Calculated properties

MnAl2TiO6 (space group R3)
functional: HSE06
magnitude of the largest Mn magnetic moment within atomic spheres: 4.12 μ_B

HgB24P10As10Sb5 (space group C2)
functional: HSE06
remark: doubtful
maximum local spin moment: 0.000 μ_B

C<sub>12</sub>H<sub>11</sub>IN<sub>2</sub>S (space group Cc, #9)
functional: r2SCAN+rVV10
avg. Bader vol. (C): 10.6 Å3
avg. Bader vol. (H): 6.4 Å3
avg. Bader vol. (N): 11.0 Å3
avg. Bader vol. (S): 25.8 Å3
avg. Bader vol. (I): 55.3 Å3

ordered AuNbSe<sub>0.5</sub>S<sub>2.5</sub> (space group Cm, #8)
functional: r²SCAN
V/N: 19.0 Å³ per atom